{"compound": "FeRh5Ga4", "space_group": "P4/mmm, #123", "method": "r2SCAN", "net moment [μB/formula unit]": 0.00}
{"compound": "CuBSeS", "space_group": "Cc, #9", "method": "r2SCAN", "net moment [μB/formula unit]": 0.00}
{"compound": "MgGa4Al7Nb3O24", "space_group": "Cm, #8", "method": "r2SCAN", "net moment [μB/formula unit]": 0.00}
{"compound": "SrNi3O6", "space_group": "P2/m", "method": "r2SCAN", "net moment [μB/formula unit]": 0.00}
{"compound": "GdCuO3", "space_group": "R-3c, #167", "method": "r²SCAN+U", "net moment [μB/formula unit]": 0.00}